Simulation summary

crystal & space group & system & theory & remark & result & experimental value \\
\hline
Li6CaCl8 & Fm-3m, cubic & - & DFT-r2SCAN & - & average net Bader charge per Li atom 0.92 e; average net Bader charge per Ca atom 1.55 e; average net Bader charge per Cl atom -0.88 e & - \\
Cu2MgCr4S8 & R-3m, rhombohedral & - & Boltzmann equation in r²SCAN & without scattering by spins & κL anisotropy (max/min) at 300 K from the r²SCAN phonon BTE 1.07; r2SCAN BTE phonon thermal conductivity κph in the direction of poorest heat conduction at 300 K 2.64 W/(m·K); Tr(κL)/3 (r2SCAN, T = 300 K) 2.7 W/(m·K) & - \\
LaCo3Pd2 & Cmmm, orthorhombic & uniaxial strain ε = -3% along [010] & PBEsol+DMFT & - & largest paramagnetic-state d-shell local moment at long times 1.217 μB; maximum instantaneous local moment of a d shell 1.724 μB; quasiparticle mass enhancement 1/Z 3.453 & - \\
MoTe4Br & P-1, triclinic & negative charge carriers (e⁻) & r²SCAN+SOC & The undoped crystal's own electrons and holes change the coefficient by 10 μV/K or more up to 10¹⁸ per cm³ at 900 K, and the second set's often at heavier doping and lower temperature too. Those values hang on the gap, and on giving electrons and holes the same relaxation time. r2SCAN usually makes a gap too narrow. HSE06 gives these bands a gap of 1.29 eV & thermopower at 300 K for a doping level of 1e+18 cm⁻³ -523 μV K⁻¹; thermopower at 300 K for a doping level of 1e+19 cm⁻³ -330 μV K⁻¹; thermopower at 300 K for a doping level of 1e+20 cm⁻³ -163 μV K⁻¹; thermopower at 300 K for a doping level of 1e+21 cm⁻³ -47 μV K⁻¹ & - \\
MgNi3C & Pm-3m & - & DFT-r2SCAN & - & R(450 nm) 36 %; R(550 nm) 47 %; R(633 nm) 50 %; R(650 nm) 49 % & - \\
Ca4P2Te & I-42d, tetragonal & - & r²SCAN+rVV10 & - & formation energy per atom -1.51 eV atom⁻¹ & - \\
Ta4Ga2C & Pbam & - & DFT-r2SCAN & - & theoretical density 13.21 g/cm³; signed distance to the hull of all other phases (positive above) 120 meV per atom; cohesive energy Ec 6.83 eV atom⁻¹; N(EF) 0.37 per eV per atom & - \\
Li4PdHfO6 & C2, monoclinic & - & DFT-r2SCAN & - & average net Bader charge per Li atom 0.90 e; average net Bader charge per Pd atom 1.39 e; average net Bader charge per Hf atom 2.64 e; average net Bader charge per O atom -1.27 e & - \\
InGa3N4 & P-43m & Ga vacancy, in equilibrium with the phases into which the crystal would decompose & r²SCAN with HSE06 band edges & further charges may be stable & ΔEf(q = +3) with the Fermi energy at the VBM 3.62 eV; ΔEf(q = +2) with the Fermi energy at the VBM 4.38 eV; ΔEf(q = +1) with the Fermi energy at the VBM 4.93 eV; ΔEf(q = 0) with the Fermi energy at the VBM 6.13 eV; ΔEf(q = -1) with the Fermi energy at the VBM 7.53 eV; ΔEf(q = -2) with the Fermi energy at the VBM 9.38 eV & - \\
MoCo2B4 & Immm, orthorhombic & - & DFT-r2SCAN & - & R(450 nm) 48 %; R(550 nm) 56 %; R(633 nm) 59 %; R(650 nm) 60 % & - \\
CaMg3Al8 & P3m1, trigonal & - & DFT-r2SCAN & - & R(450 nm) 79 %; R(550 nm) 78 %; R(633 nm) 78 %; R(650 nm) 78 % & - \\
K4Ag2InAlAs4 & I222, orthorhombic & - & r²SCAN+rVV10 & - & magnetic moment per atom 0.00 Bohr magnetons per atom & - \\
AuIn2 & Fm-3m, cubic & - & r²SCAN+SOC & doubtful: the k-mesh, or the interpolation on it, may be too coarse & N(E) within ~0.2 eV of EF 0.327 states/eV per atom; average Fermi velocity 11.53 10⁵ m/s & - \\
Sc5GeTe5 & C2/m, monoclinic & - & r²SCAN+rVV10 & - & V/N 26.2 Å3/atom & - \\
sodium hexafluorophosphate & Fm-3m, cubic & positive charge carriers (holes) & r²SCAN+SOC & The holes are so heavy that they may hop rather than move in bands, which the calculation assumes & maximum power factor divided by relaxation time at 300 K 19 ×10¹⁰ W/(m K² s); maximum power factor divided by relaxation time at 600 K 17 ×10¹⁰ W/(m K² s); maximum power factor divided by relaxation time at 900 K 14 ×10¹⁰ W/(m K² s) & - \\
CsLiO & Cmce & - & r²SCAN+SOC & - & r2SCAN band gap with spin-orbit coupling 2.93 eV & - \\
BaGeS3 & P2_1/c, monoclinic & - & r²SCAN+rVV10 & - & modulus of rigidity (G) 14.1 GPa; Young's modulus 36.7 GPa; Poisson's coefficient ν 0.30; theoretical density 3.84 g/cm³; bulk modulus of elasticity 26.7 GPa; universal anisotropy factor AU 2.4 & BaGeS3 (orthorhombic): density = 3.83 g/cm³ (calculated from X-ray cell) \\
C2H3InO5 & I-42d, tetragonal & - & r²SCAN+rVV10 & - & theoretical band gap 5.06 eV & - \\
BaFeC & P4/nmm, tetragonal & - & r²SCAN+rVV10 & - & R(450 nm) 32 %; R(550 nm) 46 %; R(633 nm) 48 %; R(650 nm) 47 % & - \\
Sc2CBi & P6_3/mmc, hexagonal & - & DFT-r2SCAN & - & electron occupation of the 3d subshell per scandium atom 1.8; electron occupation of the 2p subshell per carbon atom 3.5; mean energy of the filled carbon 2p states measured from the Fermi level -2.38 eV; electron occupation of the 6s subshell per bismuth atom 1.8; mean energy of the filled bismuth 6s states measured from the Fermi level -11.44 eV; electron occupation of the 6p subshell per bismuth atom 3.6 & - \\
TiPt8 in contact with InGaAs2(001) & - & - & DFT-r2SCAN & - & interfacial energy γ 0.36 J m-2 & - \\
BaLaCuS3 & Pnma & - & r²SCAN+rVV10 & - & constant-volume specific heat (Cv, 298 K) 0.323 kJ/(kg K) & - \\
In3AlS6 & R3, rhombohedral & - & DFT (LDA) & - & lowest zone-center optical phonon frequency (negative if imaginary) 69.19 cm^-1 & - \\
copper aluminum ditelluride & I-42d, tetragonal & temperature: 300 & Boltzmann equation in PET-MAD, on a structure that the potential relaxed and DFT didn't & - & mean lattice thermal conductivity κL at 300 K (BTE, machine learning potential) 10.72 W/(m·K); lattice thermal conductivity (LTC) along the highest-LTC direction, MLFF-based BTE, 300 K 10.76 W/(m·K); κL along the lowest-κ direction at 300 K (MLIP, BTE) 10.70 W/(m·K); max-to-min anisotropy ratio of the phonon thermal conductivity at 300 K from BTE calculations with a machine-learned force field 1.00; isotropic average of κl at 300 K in the absence of isotopic disorder (MLFF-based Boltzmann transport calculation) 10.96 W/(m·K); average phonon linewidth-to-frequency ratio at 300 K from the Boltzmann transport equation with a machine-learned interatomic potential 0.94 % & thermal conductivity = 0.032 W/(cm K), or 3.2 W/(m K) (chalcopyrite) \\